When LaZnSn (Ima2) is calculated with SevenNet-0 (machine-learned potential) (remark: doubtful: it relaxed to a cell whose proportions differ from the given one's by over 8%), the unit cell volume (12 atoms) is 322.5 Å³.
When Mg$_{2}$Fe$_{3}$Ga (R$\bar{3}$m) is calculated with LDA, the unit cell volume (hexagonal axes, 18 atoms) is 239.0 Å³.
We ran SevenNet-0 (machine-learned potential) on Hg3Zn3Se5Te (P3m1) and found that its unit cell volume (Z = 1) is 338.3 Å³ and its volume per atom is 28.19 Å³.
We ran PET-OMat-S+D3(BJ) (machine-learned potential) on wurtzite CdTe (P6$_{3}$mc) and found that its unit cell volume is 138.9 Å³, its number of formula units Z is 2 and its volume per atom is 34.72 Å³.